Simulation summary

* orthorhombic PbGe₉ (Imm2): PET-OMat-S (machine-learned potential) unit cell volume (Z = 2) 513.8 Å³